Computed values

With r2SCAN+rVV10, we obtain for In2ZrI4Cl2 (C2/m) an electric field gradient V_zz at In of -0.171 ×10²¹ V/m², an asymmetry parameter of the electric field gradient at In of 0.25, an In quadrupolar coupling constant C_Q (absolute value) of 3.18 MHz, a frequency of the uppermost In NQR line of 0.528 MHz, an electric field gradient V_zz at Zr of -11.4 ×10²¹ V/m² and an asymmetry parameter of the electric field gradient at Zr of 0.01.